DFT results

Experiment gives Mg0.5Zn0.5O (alloy) a band gap of 4.5 eV (film, metastable solid solution). Calculations on ordered Mg0.5Zn0.5O (P3m1) (under uniaxial strain of +3% in the [0001] direction) with HSE06@PBE yield a computed band gap of 3.50 eV. Calculations on Ba3Sr (P63/mmc) with DFT (r2SCAN) yield a density of 3.23 g/cm³. Calculations on TcCl2F2 (I-42m) with DFT (r2SCAN) yield a lead of parallel spins over the best other order of -63 meV per magnetic atom. Calculations on Ti3RhPt2Ge3 (Imm2) with DFT (r2SCAN) yield a computed band gap of 0.00 eV. Calculations on Ba2MnPuO6 (Fm-3m) with r2SCAN+U yield a largest atomic moment of 3.85 μB, a magnetisation of 0.56 T and a lead of parallel spins over the best other order of 52 meV per magnetic atom. With DFT (PBE), we obtain for rock salt TiN a net moment of 0.00 μB per atom. Calculations on BaIr2BP (P4/nmm) with isotropic Eliashberg theory in r2SCAN yield a superconducting temperature by isotropic Eliashberg theory of 3.6 K. With GW (G0W0@PBE), we obtain for antifluorite Na2Se (Fm-3m) (+3% biaxial strain in the (001) plane) a computed smallest direct gap of 3.477 eV. With DFT (PBEsol), we obtain for Al3PSb2 (I-4m2) (+2.25% shear strain between [001] and [100]) a mean electron mass of 0.18 electron masses. Calculations on La2O2Te (I4/mmm) (+4.5% biaxial strain in (001), no Poisson relaxation) with DFT (PBE) yield a computed band gap of 1.92 eV. With DFT (PBEsol), we obtain for TaW (P4/nmm) (periodic 2/2 multilayer) a density of 18.32 g/cm³, a mean distance to the nearest neighbour of 2.758 Å, a lattice constant a of 3.195 Å, a lattice constant c of 6.478 Å, a mean distance from W to its 8 nearest neighbours of 2.758 Å and a mean distance from Ta to its 8 nearest neighbours of 2.803 Å. With VASP (PBEsol with hybrid band edges), we obtain for Be-doped cubic BN (10^18.8 cm⁻³) grown at 900 °C with an anion share of 0 (remark: an upper limit) a log10 of the holes per cm³ of 0.0000. Calculations on FeGaO2(OH)2 (Fdd2) with a study of an altermagnet's splitting in HSE06 (with r2SCAN+U's k-mesh correction) (remark: from a coarse k-mesh) yield a mean altermagnetic splitting in HSE06 of 0.091 eV. With DFT (r2SCAN), we obtain for Ba2TaSbO6 (R3) a mean electron mass of 1.30 electron masses. With DFT (r2SCAN), we obtain for SmMnSbO (P4/nmm) (remark: 4f moments left out) a largest atomic moment of 4.01 μB, a magnetisation of 0.00 T and a lead of parallel spins over the best other order of -348 meV per magnetic atom. In experiments on YP (Fm-3m), the density is 4.32 g/cm³ (X-ray) and the cohesive energy is 1051 kJ/mol (heats of formation). With r2SCAN+rVV10, we obtain for NaCl-type YP a density of 4.38 g/cm³, a cohesive energy of 5.83 eV/atom and a states at Fermi level of 0.077 per eV per atom.